(001)-oriented monoclinic NaInI4 surface (#14), I-terminated, with I and Na beneath; r2SCAN+rVV10; scalar surface stress ½ Tr f (positive if tensile): 0.0 N/m